Calculated properties

Crystal; Symmetry; Method; Result
Rb2TeO4 (rubidium tellurate); Ama2, #40; DFT (r2SCAN); "energy above hull 15 meV/atom; cohesive energy 3.66 eV/atom; density 3.88 g/cm³; formation energy with spin-orbit coupling -1.494 eV/atom"
La2Al2Pb3; C2/m; DFT (r2SCAN); "density 7.78 g/cm³; energy above competing phases 132 meV/atom; cohesive energy 3.80 eV/atom; states at Fermi level 0.48 per eV per atom"